Compound; Symmetry; System; Functional; Result; experimental value
hexagonal vanadium tungsten boride V₂WB₆; P6/mmm; -; DFT (r2SCAN); "absorption cross section per particle volume (C_abs/V) for a small sphere immersed in water, 400 to 700 nm 17 μm²/μm³; absorption cross section per particle volume (C_abs/V) for a small sphere immersed in water, 700 to 1350 nm 2.9 μm²/μm³"; -
rhombohedral cesium calcium magnesium fluoride Cs₄CaMg₃F₁₂; R3̄m; negative charge carriers (e⁻); r2SCAN + SOC; "S (600 K, doping 1e+18 cm⁻³) -483 μV K⁻¹; S (600 K, doping 1e+19 cm⁻³) -288 μV K⁻¹; S (600 K, doping 1e+20 cm⁻³) -116 μV K⁻¹"; -
Sr2AgBiO6; P21/c; at 600 K; DFT (r2SCAN); "third- to second-order force ratio F3/F2 in percent at classical thermal displacements 26; percentage contribution of four-phonon processes to the scattering of heat-carrying phonons 12; percentage of κ_lat carried by phonon coherences 21"; -
trigonal tantalum tungsten molybdenum nitride TaWMo₂N₄; P3̄m1; under an applied pressure of 12 GPa; DFT (r2SCAN); "length of lattice vector a 2.823 angstrom; cell parameter along the c axis 11.46 angstrom; ρ_calc 12.86 g/cm^3; average nearest-neighbor distance ⟨dNN⟩ 2.152 angstrom; d_min(Ta–first shell) 2.223 angstrom; maximum first-shell Ta–neighbour separation r_max 2.223 angstrom"; -
trigonal sodium yttrium plutonium bromide NaYPuBr₆; P3̄1c; -; r2SCAN+rVV10; "local magnetic moment on Y 0.07 μB; local magnetic moment on Pu 5.44 μB"; -
monoclinic barium cobalt manganese oxide Ba₅Co₄MnO₁₄; P2₁; -; r2SCAN+U; "energy above the convex hull 14 meV per atom; ρ_calc 6.01 g/cm^3"; -
orthorhombic BiMg₂O₂(PO₄); Pnma; T/K = 600; DFT (r2SCAN); "lattice contribution to the thermal conductivity 2.2 W/m·K; kL (no isotope scattering) 2.2 W/m·K; phonon thermal conductivity for a grain size of 100 nm 1.9 W/m·K; thermal diffusivity due to phonons 0.72 mm²/s; constant-volume heat capacity 3.01 MJ/(m³ K); anharmonic linewidth/frequency (heat-capacity-weighted, %) 5.9"; -
tetragonal potassium beryllium aluminum arsenide KBeAlAs₂(001) surface; I4̄m2; -; r2SCAN+rVV10; E_surf 0.4 J/m2; -
triclinic C₁₄H₁₂ClNO₃S; P1̄; -; r2SCAN+rVV10; CBM effective mass 7.70 m_e; -
hexagonal LiMg(NH₃)₂(BH₄)₃; P6₃/m; negative charge carriers (e⁻); HSE06 + SOC; "S (300 K, doping 1e+18 cm⁻³) -468 μV K⁻¹; S (300 K, doping 1e+19 cm⁻³) -273 μV K⁻¹; S (300 K, doping 1e+20 cm⁻³) -110 μV K⁻¹; S (300 K, doping 1e+21 cm⁻³) -54 μV K⁻¹"; -
GaPO4; Cc; -; DFT (r2SCAN); enthalpy of formation -2.3 eV atom⁻¹; GaPO4 (trigonal, P3121): formation enthalpy -1413 kJ/mol
orthorhombic Ca₃YNP₂; Immm; -; PET-OMat-S+D3(BJ) (machine-learned potential); V/N 22 Å³ per atom; -